Simulation summary

La$_4$AsS$_2$ (Cmcm, #63)
functional: r2SCAN+rVV10
mean Bader charge (La): 1.28 e
mean Bader charge (As): -1.87 e
mean Bader charge (S): -1.63 e

AgScMoO$_5$ (Pnma, #62)
functional: r²SCAN
density: 4.58 g/cm³
energy above competing phases: 73 meV/atom
cohesive energy: 5.60 eV/atom

Ga2IrO6 (Pnnm)
functional: r²SCAN
formation energy: -1.4 eV per atom

amorphous Si43Y26Zr24B7 oxide
functional: r2SCAN+rVV10
remark: a learned potential made the glass; this method failed its lab check; its conductivities tend to be low
Allen-Feldman thermal conductivity (100 K): 0.408 W/(m K)
Allen-Feldman thermal conductivity (150 K): 0.551 W/(m K)
Allen-Feldman thermal conductivity (200 K): 0.647 W/(m K)
Allen-Feldman thermal conductivity (250 K): 0.715 W/(m K)
Allen-Feldman thermal conductivity (400 K): 0.829 W/(m K)
Allen-Feldman thermal conductivity (500 K): 0.868 W/(m K)